Simulation summary

compound, space group, functional, remark, ΔH_mix from the Fm-3m end members Ca and Ag [meV/atom]
Ca3Ag, Pm-3m, DFT (PBEsol), doubtful: the cell and its end members may not have kept one structure, -28.10